DFT results

1. Mg₄KPAs₂ (No. 123): PET-MAD-S 1.6+D3(BJ) (machine-learned potential) volume of the unit cell 192.2 Å³, number of atoms in the cell 8
2. ZnK₃H₅ (No. 140): r2SCAN+rVV10 volume of the unit cell 603.4 Å³, number of formula units Z 4
3. Ag₃RbSe₂ (No. 12): MACE-MPA-0 (machine-learned potential) volume of the unit cell 627.0 Å³, number of formula units Z 4
4. InAlCTe (R3m): SevenNet-l3i5 (machine-learned potential) volume of the unit cell (hexagonal axes) 240.3 Å³, number of formula units Z 3
5. LiBe2AlS4 (P21/c): r2SCAN meta-GGA volume of the unit cell 544.3 Å³, number of atoms in the cell 32
6. NiPtCoFe (No. 10): EAM (force field) volume of the unit cell 46.33 Å³, number of formula units Z 1
7. WTiO₅ (No. 31): r2SCAN meta-GGA volume of the unit cell 184.7 Å³, number of atoms in the cell 14
8. Cu₃Mo (No. 123): r2SCAN meta-GGA volume of the unit cell (Z = 1) 50.08 Å³
9. LaGe₂TaO₈ (No. 119): SevenNet-l3i5 (machine-learned potential) volume of the unit cell (Z = 2) 311.3 Å³, volume per atom 12.97 Å³
10. NiLuSi₃ (No. 65): rVV10 volume of the unit cell 322.4 Å³, number of atoms in the cell 20, volume per atom 16.12 Å³
11. hcp ruthenium metal: DFT (PBEsol) volume of the unit cell (2 atoms) 26.64 Å³
12. Sr2Ca2MnTiGe2O12 (P1): r2SCAN meta-GGA volume of the unit cell 436.8 Å³, number of atoms in the cell 40, volume per atom 10.92 Å³
13. beta-cuprous chloride: PBE+D3(BJ) volume of the unit cell (4 atoms) 77.61 Å³, volume per atom 19.40 Å³
14. titanium orthosilicate (TiSiO₄) (No. 216): SevenNet-0+D3(BJ) (machine-learned potential) volume of the unit cell 498.0 Å³, number of formula units Z 4
15. SnPbSSe (No. 38): r2SCAN+rVV10 volume of the unit cell (Z = 2) 210.3 Å³
16. Mo3S4SeTe (Cm): PET-OMat-S+D3(BJ) (machine-learned potential) volume of the unit cell (Z = 2) 342.3 Å³
17. Ba2TbNbO6 (I4/m): r2SCAN+D4 volume of the unit cell (Z = 2) 302.2 Å³, volume per atom 15.11 Å³
18. cubic sodium bismuthide: DFT (PBEsol) volume of the unit cell 437.9 Å³, number of atoms in the cell 16
19. In₃ZnY₈ (No. 186): r2SCAN meta-GGA volume of the unit cell (Z = 2) 670.8 Å³, volume per atom 27.95 Å³
20. AgSe₂NbO₇ (No. 63): vdW-DF-cx volume of the unit cell (Z = 4) 602.3 Å³
21. Pb₅S₃Se₂ (No. 166): PBEsol0 volume of the unit cell (hexagonal axes) 802.0 Å³, number of formula units Z 3
22. KClF (No. 139): HSE06 hybrid DFT volume of the unit cell 274.6 Å³, number of formula units Z 4
23. CuSrSb (No. 216): PBE+D3 volume of the unit cell 302.2 Å³, number of formula units Z 4
24. Am₃SbO₇ (No. 2): r2SCAN meta-GGA volume of the unit cell (22 atoms) 314.4 Å³, volume per atom 14.29 Å³
25. Pd₂SrAs₂ (No. 139): r2SCAN meta-GGA volume of the unit cell (10 atoms) 199.4 Å³
26. ZnZrSc (No. 129): optB86b-vdW volume of the unit cell 120.8 Å³, number of atoms in the cell 6, volume per atom 20.13 Å³
27. BaSF (No. 64): r2SCAN meta-GGA volume of the unit cell 571.4 Å³, number of formula units Z 8
28. AuCdSr₂ (No. 38): WC volume of the unit cell (8 atoms) 247.2 Å³, volume per atom 30.91 Å³
29. CsHgGaTe3 (C2/c): r2SCAN meta-GGA volume of the unit cell (96 atoms) 3739 Å³
30. Ga₃Ti₄Sc₂N₃ (No. 15): r2SCAN meta-GGA volume of the unit cell (Z = 4) 656.6 Å³
31. GeSiO₃ (No. 221): r2SCAN meta-GGA volume of the unit cell 45.81 Å³, number of atoms in the cell 5
32. Mo₄W₄Nb₃Ta (No. 8): SevenNet-0 (machine-learned potential) volume of the unit cell 401.8 Å³, number of formula units Z 2